{"compound": "tetragonal ZrCo₂Si₂", "space_group": "I4/mmm", "method": "PET-OMat-S (machine-learned potential)", "conventional cell volume [Å³]": 135.6, "number of atoms in the cell": 10}
{"compound": "hexagonal V₂RbCs₂F₉", "space_group": "P6₃/mmc", "method": "PBE+U", "cell volume (28 atoms) [Å³]": 539.6}
{"compound": "monoclinic CdZnMgO₃", "space_group": "Cm", "method": "r2SCAN+D3(BJ)", "unit cell volume (Z = 4) [Å³]": 312.8}
{"compound": "tetragonal MgCuPS₄", "space_group": "I4̄", "method": "r2SCAN", "unit cell volume (14 atoms) [Å³]": 297.5, "volume per atom [Å³]": 21.25}